Computed values

With MACE-MPA-0 (machine-learned potential), we obtain for Pb4HgSnTe6 [P-3m1] a volume of the unit cell (12 atoms) of 406.4 Å³.
Calculations on B2 YAu [Pm-3m] with PBEsol yield a conventional cell volume (2 atoms) of 44.83 Å³.
With HSE06, we obtain for Sc3ZnMgSbS8 [R3m] a unit cell volume (hexagonal axes, 42 atoms) of 917.3 Å³.
Calculations on CuBC4N4 [P-43m] with r²SCAN+D3(BJ) yield a unit-cell volume of 154.9 Å³ and a number of atoms in the cell of 10.
With AM05, we obtain for Sn5Ba [P6/mmm] a cell volume of 174.5 Å³ and a number of formula units Z of 1.
Calculations on TlNa2PO4 [I-42m] with r2SCAN yield a unit cell volume of 230.4 Å³ and a number of atoms in the cell of 16.
Calculations on NbSeTe [P-6m2] with PBE+D3(BJ) yield a unit cell volume (6 atoms) of 138.9 Å³.
With HSE06+D3(BJ), we obtain for LiI [P63/mmc] a unit-cell volume (Z = 2) of 96.82 Å³.
With r²SCAN+SOC, we obtain for Zn2ScLa [P4/mmm] a cell volume of 88.46 Å³ and a number of formula units Z of 1.
Calculations on Mn4Zn3O6F6 [I-43m] with PBE+U yield a volume of the conventional unit cell (Z = 2) of 552.5 Å³.
Calculations on CuRbC2 [P42/mmc] with LDA (remark: doubtful: it relaxed to a cell whose proportions differ from the given one's by over 8%) yield a unit cell volume of 176.3 Å³ and a number of atoms in the cell of 8.
With r²SCAN+rVV10, we obtain for Mo2PtCuS6 [C2221] a unit cell volume (Z = 16) of 2784 Å³.
With r2SCAN, we obtain for GaInAsSb [P4mm] a unit cell volume of 104.0 Å³, a number of formula units Z of 1 and a volume per atom of 26.00 Å³.
With r2SCAN, we obtain for Cu3PtHf2 [P4mm] a cell volume (Z = 1) of 93.18 Å³.
Calculations on Mo3Y2O12 [C2/c] with r2SCAN yield a unit-cell volume of 909.2 Å³ and a number of formula units Z of 4.
Calculations on HfZr2N [P63/mmc] with HSEsol yield a volume of the unit cell (Z = 2) of 139.5 Å³ and a volume per atom of 17.43 Å³.
Calculations on CaNi4AsP2 [P4/mmm] with HSE06 yield a conventional cell volume (8 atoms) of 109.5 Å³.
With MACE-MPA-0 (machine-learned potential), we obtain for ordered Ta1.5Nb0.5C [P2/m] a unit cell volume (12 atoms) of 166.4 Å³ and a volume per atom of 13.87 Å³.
With r2SCAN, we obtain for LaAl3Ge [I4mm] a cell volume (10 atoms) of 207.3 Å³ and a volume per atom of 20.73 Å³.
With PBEsol, we obtain for ScCsO2 [R-3m] a conventional cell volume (hexagonal axes) of 189.5 Å³, a number of formula units Z of 3 and a volume per atom of 15.79 Å³.
With r2SCAN, we obtain for Al3Cs3OSe4S [P21/c] a unit-cell volume of 1528 Å³, a number of atoms in the cell of 48 and a volume per atom of 31.83 Å³.
Calculations on WHo6O12 [R-3] with r2SCAN yield a volume of the conventional unit cell (hexagonal axes, 57 atoms) of 753.0 Å³.
With HSE06, we obtain for PtRbH2 [Cmcm] a cell volume V (Z = 4) of 337.2 Å³.
Calculations on NbS2 [P42/mnm] with HISS yield a unit-cell volume (6 atoms) of 119.9 Å³.
With r2SCAN, we obtain for LiHfON [I41md] a volume of the conventional unit cell (Z = 4) of 175.5 Å³.
With PET-OMAD-S (machine-learned potential), we obtain for ordered Ge0.1Si0.9 [R3m] a unit cell volume (hexagonal axes, 30 atoms) of 608.0 Å³.
With r²SCAN0, we obtain for SnHfF6 [Fm-3m] a unit cell volume of 678.7 Å³ and a number of formula units Z of 4.
With MACE-MPA-0 (machine-learned potential), we obtain for WP [P63/mmc] a cell volume V (4 atoms) of 70.96 Å³ and a volume per atom of 17.74 Å³.
Calculations on Na2RbLiSe2 [P4mm] with r2SCAN yield a unit cell volume of 167.7 Å³ and a number of formula units Z of 1.
Calculations on Mn5Sn [Cmmm] with PET-OMat-S (machine-learned potential) yield a unit cell volume (12 atoms) of 152.2 Å³ and a volume per atom of 12.69 Å³.
Calculations on TaNS [C2/m] with PBEsol yield a unit-cell volume (Z = 8) of 449.6 Å³.
With PET-MAD-S 1.6 (machine-learned potential), we obtain for NbHfN2 [P-6m2] a volume of the conventional unit cell of 44.22 Å³ and a number of atoms in the cell of 4.